First-principles data

| Formula | Symmetry | System | Functional | Remark | Maximum PF/τ at 300 K [×10¹⁰ W/(m K² s)] | Maximum PF/τ at 600 K [×10¹⁰ W/(m K² s)] | Maximum PF/τ at 900 K [×10¹⁰ W/(m K² s)] |
|---|---|---|---|---|---|---|---|
| AgGe2BO6 | C2/c | holes | HSE06 + spin-orbit coupling | The holes are so heavy that they may hop rather than move in bands, which the calculation assumes | 6.1 | 5.7 | 5.0 |
| Nb3AgO8 | No. 72 | electrons in the conduction band | r2SCAN + spin-orbit coupling | - | 8.5 | 18 | 24 |